Calculated properties

With DFT (r2SCAN), we obtain for tetragonal AgMg2Y2 (No. 139) an energy above hull of 48 meV/atom, a cohesive energy of 3.07 eV/atom, a states at Fermi level of 0.55 per eV per atom, an unenhanced Sommerfeld coefficient of 6.50 mJ/(mol K²) and a density of 4.38 g/cm³.
With DFT (r2SCAN), we obtain for hexagonal PtBa (No. 194) an energy above hull of 0.0 meV/atom, a cohesive energy of 4.75 eV/atom, a states at Fermi level of 0.25 per eV per atom, an unenhanced Sommerfeld coefficient of 1.16 mJ/(mol K²), a density of 9.05 g/cm³ and a formation energy with spin-orbit coupling of -0.841 eV/atom.
With DFT (r2SCAN), we obtain for orthorhombic BiSnIn2Au4 (No. 69) an energy above hull of 65 meV/atom, a cohesive energy of 3.12 eV/atom, a states at Fermi level of 0.38 per eV per atom, an unenhanced Sommerfeld coefficient of 7.28 mJ/(mol K²), a density of 11.82 g/cm³ and a formation energy with spin-orbit coupling of -0.101 eV/atom.
Calculations on YZrPt2 (Amm2) with DFT (r2SCAN) yield an energy above hull of 55 meV/atom, a cohesive energy of 6.52 eV/atom, a states at Fermi level of 0.68 per eV per atom, an unenhanced Sommerfeld coefficient of 6.44 mJ/(mol K²), a density of 11.58 g/cm³ and a formation energy with spin-orbit coupling of -1.205 eV/atom.
With DFT (r2SCAN), we obtain for orthorhombic GaMg2LaN (No. 63) an energy above hull of 84 meV/atom, a cohesive energy of 3.71 eV/atom, a states at Fermi level of 0.19 per eV per atom, an unenhanced Sommerfeld coefficient of 2.20 mJ/(mol K²) and a density of 4.73 g/cm³.
With DFT (r2SCAN), we obtain for tetragonal Ir4Tm5Ge10 (No. 127) (remark: 4f levels left out) an energy above hull of 0.0 meV/atom, a states at Fermi level of 0.33 per eV per atom, an unenhanced Sommerfeld coefficient of 15.0 mJ/(mol K²), a density of 10.97 g/cm³ and a formation energy with spin-orbit coupling of -0.820 eV/atom.
Calculations on NiIrS4 (P21/c) with DFT (r2SCAN) yield an energy above hull of 73 meV/atom, a cohesive energy of 4.33 eV/atom, a states at Fermi level of 0.16 per eV per atom, an unenhanced Sommerfeld coefficient of 2.34 mJ/(mol K²), a density of 6.79 g/cm³ and a formation energy with spin-orbit coupling of -0.399 eV/atom.
Calculations on MnCoAs2 (Pmc21) with DFT (r2SCAN) yield an energy above hull of 83 meV/atom, a cohesive energy of 3.68 eV/atom, a states at Fermi level of 0.52 per eV per atom, an unenhanced Sommerfeld coefficient of 4.84 mJ/(mol K²) and a density of 7.44 g/cm³.
With DFT (r2SCAN), we obtain for CaYNi (Cmcm) an energy above hull of 26 meV/atom, a cohesive energy of 3.84 eV/atom, a states at Fermi level of 0.71 per eV per atom, an unenhanced Sommerfeld coefficient of 5.04 mJ/(mol K²) and a density of 3.82 g/cm³.
Calculations on orthorhombic URhCsSe3 (No. 63) with r²SCAN+rVV10 yield an energy above hull of 29 meV/atom, a cohesive energy of 4.69 eV/atom, a states at Fermi level of 0.33 per eV per atom, an unenhanced Sommerfeld coefficient of 4.68 mJ/(mol K²), a density of 7.16 g/cm³ and a formation energy with spin-orbit coupling of -1.246 eV/atom.
Calculations on monoclinic Sc6PN2S3 (No. 12) with DFT (r2SCAN) yield an energy above hull of 88 meV/atom, a cohesive energy of 5.84 eV/atom, a states at Fermi level of 0.28 per eV per atom, an unenhanced Sommerfeld coefficient of 8.0 mJ/(mol K²) and a density of 3.74 g/cm³.
With DFT (r2SCAN), we obtain for tetragonal Rh5NiFe4 (No. 123) an energy above hull of 11 meV/atom, a cohesive energy of 5.23 eV/atom, a states at Fermi level of 0.49 per eV per atom, an unenhanced Sommerfeld coefficient of 11.6 mJ/(mol K²) and a density of 9.98 g/cm³.